Simulation summary

According to r2SCAN+rVV10, an Ir(100)/TiTe2(0001) junction has a work of separation of 1.90 J/m², a shortest distance across of 2.57 Å and a contact potential of 0.72 eV.

At the DFT-r2SCAN level, SrAg2F6 in P21/m shows an elastic constant (C11) of 72.0 GPa, an elastic constant (C12) of 32.0 GPa, an elastic constant (C13) of 25.1 GPa, an elastic constant (C22) of 79.9 GPa, an elastic constant (C23) of 26.2 GPa and an elastic constant (C33) of 71.6 GPa.